RbSrCl3(0001) (R-3), atoms: as cut by HSE06, as a correction to r2SCAN -> surface HSE06 ionisation potential (IP) 6.22 eV, surface EA (HSE06) -0.35 eV
Ra3Mo2O9(01-12) (R-3c), against: GaAs by HSE06, as a correction to r2SCAN+U -> surface HSE06 ionisation potential (IP) 6.71 eV, surface EA (HSE06) 2.51 eV